* (110) tetragonal BaCa4Cu2N4 surface (space group P4/ncc), outermost layer a half-occupied layer of Ba, subsurface CuN2: r2SCAN surface energy γ 0.9 J/m2
* beta-domeykite (tricopper arsenide) (space group P63cm), (11-21) surface: r2SCAN surface energy γ 0.6 J/m2
* Al2Te3 (space group Cc), (010) surface, 12.7 Å film: HSE06 surface energy γ 0.3 J/m2
* (110) monoclinic Zn2(NH2)F3 surface (space group C2): r2SCAN surface energy γ 0.4 J/m2